Task: estimate the DFT (r2SCAN) result for monoclinic La2HfO5 [C2/c, #15].
Answer: electrons per atom (filled shells, O 2p) 4.8 and band centre from the valence band top (filled shells, O 2p) -1.62 eV

Q: What does r²SCAN + spin-orbit coupling give for rhombohedral antimony triselenide (remark: The undoped crystal's own electrons and holes change the coefficient by 10 μV/K or more up to 10¹⁸ per cm³ at 300 K, up to 10¹⁹ at 600 K and up to 10²⁰ at 900 K, and the second set's often at heavier doping and lower temperature too. Those values hang on the gap, and on giving electrons and holes the same relaxation time. r2SCAN usually makes a gap too narrow. HSE06 gives these bands a gap of 0.19 eV)?
A: The undoped conductivity over relaxation time (300 K) is 0.10 ×10¹⁸ per Ω m s, the undoped conductivity over relaxation time (600 K) is 0.63 ×10¹⁸ per Ω m s and the undoped conductivity over relaxation time (900 K) is 1.9 ×10¹⁸ per Ω m s.

Task: estimate the DFT (r2SCAN) result for Ba4ZnSi3 [Pmm2].
Answer: wavelength (dip in reflectance) 560 nm and reflectance (dip in reflectance) 38 %

Q: What does MGGAC give for Co5Ir [C2/m]?
A: The density of states within about 0.2 eV of the Fermi level is 0.634 states/eV per atom, the spin polarisation near the Fermi level is -46.07 % and the largest spin moment on one atom is 1.966 μB.